Simulation summary

Q: What does r2SCAN meta-GGA give for the (101̄0) surface plane of zirconium nickel antimonide Zr₅NiSb₃ in P6₃/mcm (outermost layer Sb, subsurface Zr)?
A: The E_vac − EF is 4.1 eV.

Task: estimate the r2SCAN meta-GGA result for the (110) surface plane of FeCoPdNi intermetallic in P4mm (film thickness 7.2 Å).
Answer: E_vac − EF 4.6 eV

Task: estimate the r2SCAN meta-GGA result for the (100) surface of MnPd2Zn in Pmma.
Answer: E_vac − EF 4.4 eV

Q: What does r2SCAN meta-GGA give for the (001) surface of La3Ni4P4O2 in I4/mmm (ending in half a plane of P over La)?
A: The E_vac − EF is 5.2 eV.

Task: estimate the r2SCAN meta-GGA result for the (110) surface of TiTa4Mo5 in P4/mmm (4.5 Å film).
Answer: E_vac − EF 4.6 eV

Q: What does r2SCAN meta-GGA give for the (510) surface of Co3Sn4 in C2/m?
A: The E_vac − EF is 4.4 eV.

Q: What does r2SCAN meta-GGA give for the (211) surface plane of bcc iron?
A: The E_vac − EF is 4.0 eV.
Experimentally, Fe (Im-3m) has a work function of 4.7 eV (approximate).

Q: What does r2SCAN+rVV10 give for the (101) surface of Ca2As in I4/mmm (ending in Ca over As)?
A: The E_vac − EF is 2.3 eV.

Q: What does r2SCAN meta-GGA give for the (100) surface of NaMg4Sn2 in P42/mnm?
A: The E_vac − EF is 3.1 eV.

Q: What does r2SCAN meta-GGA give for the (111) surface plane of zirconium nitride Zr₅N₂ in C2/c?
A: The E_vac − EF is 3.3 eV.

Task: estimate the HSE06 hybrid DFT result for the (101̄0) surface plane of TiPdIn intermetallic in P6₃/mmc (film thickness 8.0 Å).
Answer: E_vac − EF 4.8 eV

Q: What does r2SCAN meta-GGA give for the (110) surface plane of NiP₄Si₃ in I4̄2m (outermost layer Si₂P₂, subsurface NiSiP₂)?
A: The E_vac − EF is 4.6 eV.